compound & symmetry & system & functional & remark & result & experiment \\
\hline
orthorhombic BiO2SeY & Cmcm & -1.2% biaxial strain in the (100) plane & r²SCAN & - & hole mass (harmonic mean over directions) 0.636 m_e; energy relative to the unstrained cell 2.855 meV/atom; mean in-plane stress, positive in tension -2.157 GPa & - \\
amorphous Ta84Sc10Mg6 oxide & - & - & r²SCAN+rVV10 & a learned potential made the glass & density 7.332 g/cm³; Young's modulus 104.415 GPa; mean coordination of the cations 5.726; mean bond length 1.989 Å; formation energy -3.088 eV/atom & - \\
tetragonal GeRu2Sc3 & P4/mmm & Ru-99 Moessbauer spectrometry & r²SCAN & - & isomer shift against Ru metal (Ru) -0.14 mm/s; quadrupole coupling (Ru) 0.22 mm/s; field gradient Vzz (Ru) 2.84 ×10²¹ V/m²; field gradient's asymmetry (Ru) 0.00 & - \\
CrO3 & Ama2 & As on Cr's site, in equilibrium with the phases into which the crystal would decompose & r²SCAN+rVV10 with HSE06 band edges & - & formation energy with Fermi level at valence band top (charge +1) 0.31 eV; formation energy with Fermi level at valence band top (charge 0) 1.91 eV; formation energy with Fermi level at valence band top (charge -1) 3.95 eV & - \\
δ-dinickel silicide & - & - & r²SCAN & - & compliances at 0 K (S11) 6.29 1/TPa; compliances at 0 K (S22) 4.00 1/TPa; compliances at 0 K (S33) 4.20 1/TPa; compliances at 0 K (S12) -1.81 1/TPa; compliances at 0 K (S13) -1.86 1/TPa; compliances at 0 K (S23) -1.13 1/TPa & - \\
Sc3Pd4In4 & Immm & - & r²SCAN & - & states at the Fermi level 0.43 per eV per atom & - \\
tetragonal Br2Cl4CsRbRu & I-4m2 & - & GGA-PBEsol & - & bulk modulus 13 GPa & - \\
InGaP (In content 6.25%)/AlGaP (Al content 37.5%), (001) orientation, at the in-plane lattice constant of GaP & - & - & HSE06 + SOC & - & electron barrier from the first layer into the second -0.201 eV; hole barrier from the first layer into the second 0.255 eV; computed first layer's gap 2.16 eV; computed second layer's gap 2.21 eV & - \\
tetragonal AgPt5Si & P4/mmm & - & r²SCAN & - & phonon-limited resistivity at 300 K 13.0 μΩ cm & - \\
Ho2Mo2C3 & C2/m & - & r²SCAN & - & electron phonon coupling lambda 0.47; three lowest branches share of lambda 21 %; superconducting temperature without 4f moments 1.3 K; superconducting temperature anisotropic without 4f moments 1.8 K; superconducting temperature by McMillan's formula without 4f moments 1.7 K; superconducting temperature by Allen and Dynes formula without 4f moments 1.8 K & - \\
hexagonal Au5Mn & P-62m & at 3 GPa & GGA-PBEsol & - & volume 16.3 Å³/atom & - \\
tetragonal Ba4Ge3O10 & I4/mmm & +1.5% uniaxial strain along [110], other dimensions held & HSE06 & - & lowest optical phonon at the zone centre (negative if imaginary) 64.05 cm⁻¹ & - \\
cubic La3Pd6Zn2 & Im-3m & - & r²SCAN & - & field gradient Vzz (La) 10.9 ×10²¹ V/m²; field gradient's asymmetry (La) 0.00; quadrupole coupling size (La) 54.4 MHz; highest NQR line (La) 11.7 MHz; field gradient Vzz (Pd) 13.4 ×10²¹ V/m²; field gradient's asymmetry (Pd) 0.71 & - \\
L-FMg2N & - & - & r²SCAN & - & shear modulus 78.7 GPa; Young's modulus 192 GPa; Poisson ratio 0.22; density 3.10 g/cm³; hydrostatic bulk modulus 106 GPa; universal anisotropy index 0.82 & density 3.07 g/cm³ (tetragonal, X-ray density, powder X-ray diffraction) \\
tetragonal BaNa2S4Si & I-42m & - & SCAN & - & computed band gap 3.35 eV & - \\
hexagonal AsBeRb & P-6m2 & - & GGA-PBEsol & - & hole mass (harmonic mean over directions) 0.374 m_e; shear modulus (Hill average) 29.99 GPa; Young's modulus (Hill average) 72.22 GPa; elastic constant C11 111.9 GPa; elastic constant C12 27.29 GPa & - \\
orthorhombic F6NO2Ru & Cmmm & - & r²SCAN+rVV10 shifted to the HSE06 gap & - & refractive index at long wavelengths 1.73; electronic permittivity 2.98; refractive index at 589 nm 1.76; birefringence at long wavelengths 0.253; birefringence at 589 nm 0.265; Abbe number 27 & - \\
tetragonal Ga6LaZn & P4/mmm & - & PET-MAD-S 1.6 (machine-learned potential) & - & shear modulus (Hill average) 27.00 GPa; Young's modulus (Hill average) 72.32 GPa; elastic constant C11 93.10 GPa; elastic constant C12 71.61 GPa; elastic constant C13 53.50 GPa; elastic constant C33 133.8 GPa & - \\
rhombohedral IrMnS3 & R-3 & at 300 K & r²SCAN & metallic, and in good metals electrons carry most of the heat; the lattice part leaves out scattering by electrons, so may be too high & lattice thermal conductivity within one 100 nm grain (a) 4.2 W/(m K); lattice thermal conductivity within one 100 nm grain (b) 4.2 W/(m K); lattice thermal conductivity within one 100 nm grain (c) 2.5 W/(m K) & - \\
rhombohedral Cl6I2Mn3Na2 & R-3m & - & r²SCAN+U+rVV10 shifted to the HSE06 gap & - & onset of direct absorption at 1 per μm 4.11 eV; computed onset above band gap 0.07 eV; onset of direct absorption at 10 per μm 5.18 eV; direct absorption at 589 nm 0.00 per μm; efficiency of an ideal solar cell 0.5 μm thick by direct absorption 0.0 % & - \\
tetragonal lanthanum oxyfluoride & P4/nmm & oxygen antisite on the fluorine site (OF) & HSE06 & further charges may be stable & transition level above valence band (0/-1) 1.04 eV; transition level below conduction band (0/-1) 5.33 eV & - \\
orthorhombic Hf3Li14O14Rb2 & Immm & - & r²SCAN & - & energy above hull 0.0 meV/atom; cohesive energy 5.01 eV/atom; density 4.86 g/cm³; formation energy with spin-orbit coupling -2.514 eV/atom & - \\
trigonal BaBiBr6In & P-31c & - & r²SCAN+rVV10 & - & energy above hull 106 meV/atom; cohesive energy 3.13 eV/atom; density 4.45 g/cm³; formation energy with spin-orbit coupling -1.270 eV/atom & - \\
Ba3TiS5 & I4/mcm & at 300 K & r²SCAN+rVV10 & - & lattice thermal conductivity 0.87 W/(m K); isotopically pure lattice thermal conductivity 0.87 W/(m K); lattice thermal conductivity in 100 nm grains 0.76 W/(m K); lattice thermal diffusivity 0.62 mm²/s; isochoric heat capacity 1.40 MJ/(m³ K); heat capacity weighted anharmonic linewidth percent of frequency 4.6 & - \\
Eu2BiVO6 & Cmc21 & - & r²SCAN & - & mean electron mass 12.00 m_e & - \\
BaPbO3(110) on cubic ZrO2(111), fit 3 & - & - & r²SCAN+rVV10 & - & work of separation 1.33 J/m²; shortest distance across 2.00 Å; interface dipole -1.39 eV & - \\
K3PmTm2O6 & C2/m & - & r²SCAN & - & volume 16.0 Å³/atom & - \\
monoclinic Ba2S2SnTe2 & P21/m & - & r²SCAN+rVV10 & - & elastic constant (C11) 48.8 GPa; elastic constant (C12) 18.8 GPa; elastic constant (C13) 21.9 GPa; elastic constant (C22) 55.5 GPa; elastic constant (C23) 15.7 GPa; elastic constant (C33) 58.4 GPa & - \\
antifluorite magnesium stannide & Fm-3m & - & HSE06 + SOC & - & undoped Seebeck coefficient with scattering by density of states (300 K) -22 μV/K; undoped Seebeck coefficient with scattering by density of states (600 K) -21 μV/K; undoped Seebeck coefficient with scattering by density of states (900 K) -20 μV/K & - \\
triclinic BLa3O3S3 & P-1 & - & r²SCAN & - & rms displacement along one axis at 298 K (La) 0.081 Å; rms displacement along one axis at 298 K (B) 0.084 Å; rms displacement along one axis at 298 K (O) 0.101 Å; rms displacement along one axis at 298 K (S) 0.090 Å & - \\
rhombohedral Ca3Lu4O9 & R3 & at 600 K & r²SCAN & - & median free path (heat carriers) 22 nm; median speed (heat carriers) 2.8 km/s; median lifetime (heat carriers) 5.4 ps & - \\
tetragonal CaPtSc & P4/nmm & - & r²SCAN & - & resistivity times mean free path along worst axis 22.7 ×10⁻¹⁶ Ω m² & - \\